[r²SCAN+rVV10] Cs2AgCmBr6 (Fm-3m): net magnetic moment = 0.00 μB per formula unit